BaZn2Al intermetallic (R3m, no. 160); r2SCAN; unit cell volume (hexagonal axes, 12 atoms) 302.9 Å³